Calculated properties

orthorhombic SrYAgSSe$_2$ (space group Cmcm); r2SCAN; volume of the unit cell (24 atoms): 591.2 Å³; volume per atom: 24.63 Å³
triclinic Ge$_2$SnSiO$_8$ (space group P$\bar{1}$); PBEsol; volume of the unit cell: 116.4 Å³; number of atoms in the cell: 12; volume per atom: 9.697 Å³
tetragonal Y$_4$AlSb$_5$ (yttrium aluminum antimonide) (space group I4/m); PET-OMAD-S (machine-learned potential); volume of the unit cell (Z = 2): 554.8 Å³
orthorhombic NH$_4$FeMo$_2$O$_8$ (space group Pnma); r²SCAN+U; volume of the unit cell (64 atoms): 735.4 Å³; volume per atom: 11.49 Å³